Computed values

| compound | symmetry | functional | remark | magnetic moment [μB per formula unit] |
|---|---|---|---|---|
| spinel Cr2FeS4 | #227 | r2SCAN | not the ground state | 10.00 |
| Cr2MoN3 | P-62c | PBE | doubtful; another spin order may be lower | 2.07 |